{"compound": "KPbAsCl6", "space_group": "P312, no. 149", "method": "r2SCAN+rVV10", "mh (∥ ab) [mₑ]": 3.8, "c-axis hole mass mh,c [mₑ]": 2.3}
{"compound": "K2VO2(PO4)", "space_group": "P21/c, no. 14", "method": "r2SCAN", "c-axis hole mass mh,c [mₑ]": 14, "mh* along b [mₑ]": 40}
{"compound": "SrLaNiRuO6", "space_group": "Pc, no. 7", "method": "r2SCAN+U", "hole effective mass perpendicular to the ab plane [mₑ]": 3.4, "a-axis hole effective mass [mₑ]": 21, "mh* along b [mₑ]": 33}
{"compound": "Mg30CoFeO32", "space_group": "P4/mmm, no. 123", "method": "r2SCAN+U", "c-axis hole mass mh,c [mₑ]": 33}
{"compound": "ordered Mg0.5Hg0.5Te", "space_group": "P-4m2, no. 115", "method": "r2SCAN+rVV10", "mh (∥ ab) [mₑ]": 0.62, "c-axis hole mass mh,c [mₑ]": 0.76}
{"compound": "RbCrReO6", "space_group": "C2", "method": "r2SCAN+U", "a-axis hole effective mass [mₑ]": 3.2, "mh* along b [mₑ]": 3.8}
{"compound": "C3H4N6O2", "space_group": "P21/c, no. 14", "method": "r2SCAN+rVV10", "a-axis hole effective mass [mₑ]": 3.1, "mh* along b [mₑ]": 5.4, "hole effective mass perpendicular to the ab plane [mₑ]": 44}
{"compound": "Pd2Te3", "space_group": "Cmcm", "method": "r2SCAN+rVV10", "c-axis hole mass mh,c [mₑ]": 0.50, "mh* along b [mₑ]": 0.97, "a-axis hole effective mass [mₑ]": 2.0}
{"compound": "C12H13N3O4S", "space_group": "P-1, no. 2", "method": "r2SCAN+rVV10", "a-axis hole effective mass [mₑ]": 8.9, "mh* (2° from b*) [mₑ]": 15}
{"compound": "ordered CsRb0.5K0.5TeO3", "space_group": "P-3m1, no. 164", "method": "r2SCAN", "mh (∥ ab) [mₑ]": 31, "c-axis hole mass mh,c [mₑ]": 1.9}
{"compound": "CsBa2BiO5", "space_group": "Immm", "method": "r2SCAN", "c-axis hole mass mh,c [mₑ]": 2.1, "mh* along b [mₑ]": 3.7, "a-axis hole effective mass [mₑ]": 4.3}
{"compound": "Na3Pu2SbSe6", "space_group": "C2/m, no. 12", "method": "r2SCAN+rVV10", "mh* at 15° from [10−1] [mₑ]": 2.6, "mh* along b [mₑ]": 3.6, "mh* at 16° from [101] [mₑ]": 7.7}
{"compound": "Ba2InNbO6", "space_group": "P4/mmm", "method": "r2SCAN", "mh (∥ ab) [mₑ]": 0.44}
{"compound": "RbInCrCl6", "space_group": "C2", "method": "r2SCAN+U+rVV10", "a-axis hole effective mass [mₑ]": 23}
{"compound": "Ca2MgAs2", "space_group": "Cmc21, no. 36", "method": "r2SCAN+rVV10", "c-axis hole mass mh,c [mₑ]": 0.58, "mh* along b [mₑ]": 0.86, "a-axis hole effective mass [mₑ]": 1.4}
{"compound": "C13H6CrO5", "space_group": "P-1, no. 2", "method": "r2SCAN+rVV10", "hole eff. mass (18° from ab-plane normal) [mₑ]": 22}